First-principles data

According to DFT (PBE), Hf2GeO6 (C2/c, monoclinic) has a unit cell volume (36 atoms) of 416.5 Å³.
According to DFT-LDA, ordered AgBr0.75Cl0.25 (Pm-3m, cubic) has a unit cell volume (8 atoms) of 172.9 Å³.
At the DFT-LDA level, ordered Sn1.5Ge0.5C5 (R3m, rhombohedral) shows a volume of the unit cell (hexagonal axes) of 458.0 Å³ and a number of atoms in the cell of 42.
According to DFT (r2SCAN), ZnSnGe2O6 (C2/c) has a conventional cell volume (Z = 4) of 585.6 Å³.
According to r2SCANh, BiCu24As7S32 (Cm, monoclinic) has a unit-cell volume of 2345 Å³, a number of formula units Z of 2 and a volume per atom of 18.32 Å³.
At the SevenNet-0 (machine-learned potential) level, BaLa2PdO5 (P4/mbm, tetragonal) shows a conventional cell volume of 287.3 Å³, a number of formula units Z of 2 and a volume per atom of 15.96 Å³.
At the vdW-DF level, zinc tin nitride (ZnSnN2) (P-6m2, hexagonal) shows a volume of the unit cell (Z = 1) of 66.32 Å³.
At the DFT (r2SCAN) level, ordered Cs0.25K0.75Li3SiO4 (I4/m, tetragonal) shows a cell volume (72 atoms) of 801.4 Å³.
According to PET-MAD-S 1.6 (machine-learned potential), HgZrF6 (R-3, rhombohedral) (remark: doubtful: it relaxed to a cell whose proportions differ from the given one's by over 8%) has a volume of the conventional unit cell (hexagonal axes) of 399.3 Å³, a number of atoms in the cell of 24 and a volume per atom of 16.64 Å³.
At the DFT (r2SCAN) level, AgGa2ZrO6 (P21/m) shows a unit cell volume (Z = 2) of 236.8 Å³.
At the DFT (PBEsol) level, Ni3Cu3Sb2 (P-4m2) shows a unit cell volume (Z = 1) of 105.5 Å³.
According to DFT (PBEsol), Ti4Ga2Sn5Ge (Cm) has a cell volume V (24 atoms) of 446.9 Å³.